formula, space group, method, unit cell volume (12 atoms) [Å³]
cubic Ag2O, "Fm-3m, no. 225", MACE-MPA-0 (machine-learned potential), 191.1